Computed values

At the r2SCAN, quasi-harmonic to first order, at constant pressure, with the electrons' part, if any level, cubic GaMn4Se8 (F-43m) shows a heat capacity at constant pressure at 300 K (r2SCAN) of 316 J/(mol K).
At the DFT-r2SCAN level, tetragonal Al8Pd4Sr (I4/mmm) shows an energy above the convex hull of 38 meV atom⁻¹, a cohesion energy of 4.28 eV atom⁻¹, a DOS at the Fermi level of 0.25 per eV per atom, a Sommerfeld parameter γ from the bare DOS at EF of 7.7 mJ/(mol K²) and a density of 5.64 g/cm3.
At the PET-OMAD-S (machine-learned potential) level, trigonal Mg2CaPAs (P3m1) shows a standard entropy at 298.15 K of 142.45 J/(mol K).
At the DFT-r2SCAN level, monoclinic Ti2Zr2C3 (C2/m) shows a molar heat capacity at constant volume at 50 K of 9.8 J/(mol K), a molar heat capacity at constant volume at 100 K of 44.8 J/(mol K), a molar heat capacity at constant volume at 200 K of 100.8 J/(mol K), a molar heat capacity at constant volume at 298 K of 131.6 J/(mol K), a molar heat capacity at constant volume at 600 K of 161.7 J/(mol K) and a molar heat capacity at constant volume at 1000 K of 169.4 J/(mol K).
Experiment gives AlAs (F-43m) a standard entropy of 60.2 J/(mol K) (cubic, 298 K). According to self-consistent phonons (a learned potential corrected by r2SCAN, on DFT's structure as the potential relaxed it when warm), zinc-blende AlAs (F-43m) (temperature: 300) has a vibrational free energy at 300 K from SCPH with an r2SCAN-corrected potential of 5.0 meV atom⁻¹, a SCPH phonon entropy Sph(300 K) from an ML potential with an r²SCAN correction of 53.2 J/(mol K), a SCPH stabilisation temperature with a machine-learned force field corrected to the r2SCAN level of 0.0 K and an anharmonicity score at 300 K for classical nuclei from SCPH with an r²SCAN-corrected ML potential of 0.16.
According to DFT-r2SCAN, tetragonal AlMnPt2 (I4/mmm) has an energy above the convex hull of 54 meV atom⁻¹, a cohesion energy of 5.43 eV atom⁻¹, a DOS at the Fermi level of 0.26 per eV per atom, a Sommerfeld parameter γ from the bare DOS at EF of 2.44 mJ/(mol K²), a density of 13.37 g/cm3 and a formation energy E_f calculated with spin–orbit coupling (SOC) of -0.852 eV atom⁻¹.
At the DFT-r2SCAN level, orthorhombic ZnNi3Y3 (Cmcm) shows an energy above the convex hull of 5 meV atom⁻¹, a cohesion energy of 4.38 eV atom⁻¹, a DOS at the Fermi level of 0.59 per eV per atom, a Sommerfeld parameter γ from the bare DOS at EF of 9.66 mJ/(mol K²) and a density of 6.41 g/cm3.
Experimentally, ZrSiO4 (I41/amd) has a heat capacity of 101 J/(mol K) (zircon, 294 to 324 K, mean over range). At the a learned potential, quasi-harmonic to first order, at constant pressure, without any electrons' part, on a structure that the potential relaxed and DFT didn't level, ZrSiO4 (I41/amd) shows a molar heat capacity Cp at 300 K using a machine-learning force field of 98.4 J/(mol K).
At the DFT-r2SCAN level, Sr2Pd4ZnGa3 (P-4m2) shows an energy above the convex hull of 8 meV atom⁻¹, a cohesion energy of 3.72 eV atom⁻¹, a DOS at the Fermi level of 0.45 per eV per atom, a Sommerfeld parameter γ from the bare DOS at EF of 10.5 mJ/(mol K²) and a density of 7.32 g/cm3.
According to PBEsol+DMFT, tetragonal Cu4Rh2La (I4/mmm) has an electronic specific heat coefficient Cel/T of 19.236 mJ/(mol K²).
According to first-order quasi-harmonic phonons in HSE06 (with r2SCAN's k-mesh correction), rhombohedral ZnMgSiO4 (R3) has a coefficient of linear thermal expansion αL at 300 K, averaged over directions (HSE06 hybrid functional) of 1.4 ppm/°C, a mean linear thermal expansion coefficient from 300 to 1000 K calculated with HSE06 of 3.0 ppm/°C, a HSE06-calculated mean Grüneisen constant at 300 K of 0.23, a HSE06 thermal pressure coefficient at 300 K of 0.51 MPa/K, a KR (300 K, HSE06) of 123.5 GPa and a constant-pressure heat capacity Cp at 300 K (HSE06) of 119.0 J/(mol K).
At the DFT-r2SCAN level, cubic ZnCo2Hf (Fm-3m) shows an energy above the convex hull of 0.0 meV atom⁻¹, a cohesion energy of 4.57 eV atom⁻¹, a DOS at the Fermi level of 0.43 per eV per atom, a Sommerfeld parameter γ from the bare DOS at EF of 4.00 mJ/(mol K²), a density of 11.07 g/cm3 and a formation energy E_f calculated with spin–orbit coupling (SOC) of -0.256 eV atom⁻¹.
According to DFT-r2SCAN, orthorhombic FeY4Te (Pnma) has an energy above the convex hull of 71 meV atom⁻¹, a cohesion energy of 4.37 eV atom⁻¹, a DOS at the Fermi level of 0.69 per eV per atom, a Sommerfeld parameter γ from the bare DOS at EF of 9.84 mJ/(mol K²), a density of 5.53 g/cm3 and a formation energy E_f calculated with spin–orbit coupling (SOC) of -0.463 eV atom⁻¹.
According to DFT-r2SCAN, tetragonal AgMnCaP (P4/nmm) has an energy above the convex hull of 82 meV atom⁻¹, a cohesion energy of 3.55 eV atom⁻¹, a DOS at the Fermi level of 0.57 per eV per atom, a Sommerfeld parameter γ from the bare DOS at EF of 5.40 mJ/(mol K²) and a density of 4.85 g/cm3.
At the PBEsol+DMFT level, MnHfH6 (R-3m) shows an electronic specific heat coefficient Cel/T of 40.712 mJ/(mol K²).
According to r2SCAN+U, tetragonal V2MgO4 (I41/a) has a molar heat capacity at constant volume at 50 K of 7.7 J/(mol K), a molar heat capacity at constant volume at 100 K of 35.0 J/(mol K), a molar heat capacity at constant volume at 200 K of 94.5 J/(mol K), a molar heat capacity at constant volume at 298 K of 127.4 J/(mol K), a molar heat capacity at constant volume at 600 K of 160.3 J/(mol K) and a molar heat capacity at constant volume at 1000 K of 169.4 J/(mol K).
According to DFT-r2SCAN, orthorhombic Cu5Rh (Cmmm) has an energy above the convex hull of 14 meV atom⁻¹, a cohesion energy of 4.14 eV atom⁻¹, a DOS at the Fermi level of 0.43 per eV per atom, a Sommerfeld parameter γ from the bare DOS at EF of 6.12 mJ/(mol K²) and a density of 9.78 g/cm3.
At the PBEsol+DMFT level, trigonal WTiS2Te2 (P3m1) shows an electronic specific heat coefficient Cel/T of 5.100 mJ/(mol K²).
According to DFT-r2SCAN, tetragonal AlCu3Ca2Ge4 (P-4m2) has an energy above the convex hull of 11 meV atom⁻¹, a cohesion energy of 3.92 eV atom⁻¹, a DOS at the Fermi level of 0.22 per eV per atom, a Sommerfeld parameter γ from the bare DOS at EF of 5.2 mJ/(mol K²) and a density of 5.53 g/cm3.
According to DFT-r2SCAN, orthorhombic PtTi (Cmcm) has an energy above the convex hull of 8 meV atom⁻¹, a DOS at the Fermi level of 0.25 per eV per atom, a Sommerfeld parameter γ from the bare DOS at EF of 1.18 mJ/(mol K²), a density of 12.54 g/cm3 and a formation energy E_f calculated with spin–orbit coupling (SOC) of -0.992 eV atom⁻¹.
At the DFT-r2SCAN level, Sr2Ga3Si (Fmmm) shows an energy above the convex hull of 0.0 meV atom⁻¹, a cohesion energy of 3.40 eV atom⁻¹, a DOS at the Fermi level of 0.24 per eV per atom, a Sommerfeld parameter γ from the bare DOS at EF of 3.36 mJ/(mol K²) and a density of 4.61 g/cm3.
At the r2SCAN+U level, triclinic Cr4Li3K8O16 (P1) shows an energy above the convex hull of 39 meV atom⁻¹, a DOS at the Fermi level of 0.29 per eV per atom, a Sommerfeld parameter γ from the bare DOS at EF of 21.1 mJ/(mol K²) and a density of 2.70 g/cm3.
According to DFT-r2SCAN, tetragonal AgIr4Sc5 (P4/mmm) has an energy above the convex hull of 0.0 meV atom⁻¹, a cohesion energy of 6.12 eV atom⁻¹, a DOS at the Fermi level of 0.27 per eV per atom, a Sommerfeld parameter γ from the bare DOS at EF of 6.3 mJ/(mol K²), a density of 10.61 g/cm3 and a formation energy E_f calculated with spin–orbit coupling (SOC) of -0.957 eV atom⁻¹.
At the PBEsol+DMFT level, tetragonal Ni4TaP2 (P42/mnm) shows an electronic specific heat coefficient Cel/T of 12.166 mJ/(mol K²).
At the r2SCAN+U level, Rb5Np2Cl12 (P-1) shows an energy above the convex hull of 66 meV atom⁻¹, a DOS at the Fermi level of 0.45 per eV per atom, a Sommerfeld parameter γ from the bare DOS at EF of 19.9 mJ/(mol K²), a density of 3.53 g/cm3 and a density of states at the Fermi level with spin-orbit coupling of 0.49 per eV per atom.
According to r2SCAN+rVV10, amorphous Si67Li33 oxide (remark: a learned potential made the glass) has a S_vib at T = 300 K of 1.76 k_B per atom and an energy of zero-point motion of 97.9 meV atom⁻¹.
According to PBEsol+DMFT, monoclinic Ga2CoBa (P21/m) has an electronic specific heat coefficient Cel/T of 8.284 mJ/(mol K²).
According to DFT-r2SCAN, monoclinic Pt2RhW2 (C2/m) has an energy above the convex hull of 100 meV atom⁻¹, a cohesion energy of 6.74 eV atom⁻¹, a DOS at the Fermi level of 0.70 per eV per atom, a Sommerfeld parameter γ from the bare DOS at EF of 8.25 mJ/(mol K²), a density of 19.03 g/cm3 and a formation energy E_f calculated with spin–orbit coupling (SOC) of -0.171 eV atom⁻¹.
According to a learned potential, harmonic, at constant volume, on a structure that the potential relaxed and DFT didn't, cubic MnGe53 (F-43m) (element: Mn) has a MLIP harmonic CV(298 K) of 1237 J/(mol K).
According to PBEsol+DMFT, orthorhombic AlNi5 (Cmmm) (uniaxial strain ∥ [001]: -1.5%) has an electronic specific heat coefficient Cel/T of 44.940 mJ/(mol K²).
According to r2SCAN+rVV10, NO3Br (P212121) has a molar heat capacity at constant volume at 50 K of 28.5 J/(mol K), a molar heat capacity at constant volume at 100 K of 50.0 J/(mol K), a molar heat capacity at constant volume at 200 K of 69.5 J/(mol K), a molar heat capacity at constant volume at 298 K of 82.5 J/(mol K), a molar heat capacity at constant volume at 600 K of 105.5 J/(mol K) and a molar heat capacity at constant volume at 1000 K of 116.0 J/(mol K).
According to DFT-r2SCAN, tetragonal PdCoBa2N (P4/mmm) has an energy above the convex hull of 60 meV atom⁻¹, a cohesion energy of 4.04 eV atom⁻¹, a DOS at the Fermi level of 0.29 per eV per atom, a Sommerfeld parameter γ from the bare DOS at EF of 3.35 mJ/(mol K²) and a density of 6.47 g/cm3.